Calculated properties

AlSc₂YO (space group P4/mmm, #123) | DFT-r2SCAN | energy above the hull (EAH): 27 meV per atom | atomization energy per atom: 5.24 eV/atom | Fermi-level density of states: 0.74 per eV per atom | Sommerfeld parameter γ from the bare DOS at EF: 8.70 mJ/(mol K²) | density: 4.04 g cm⁻³
Ti₈C₄N (space group R3̄m, #166) | DFT-r2SCAN | energy above the hull (EAH): 15 meV per atom | atomization energy per atom: 6.61 eV/atom | Fermi-level density of states: 0.39 per eV per atom | Sommerfeld parameter γ from the bare DOS at EF: 12.1 mJ/(mol K²) | density: 4.68 g cm⁻³